Q: What does r2SCAN+rVV10 give for Cs$_6$Cl$_5$F (C2/m, monoclinic)?
A: The electron density of states mass is 0.42 m_e, the effective density of conduction states at 300 K is 6.7e+18 per cm³, the distance to the next conduction band is 1.03 eV, the hole mass is 5.1 m_e, the hole density of states mass is 15 m_e and the effective density of valence states at 300 K is 1.5e+21 per cm³.

Task: estimate the r2SCAN result for AgTe$_2$F$_{11}$ (Ima2, orthorhombic).
Answer: electron density of states mass 9.0 m_e, effective density of conduction states at 300 K 6.7e+20 per cm³, distance to the next conduction band 0.12 eV, hole mass 3.5 m_e, hole density of states mass 3.6 m_e and effective density of valence states at 300 K 1.7e+20 per cm³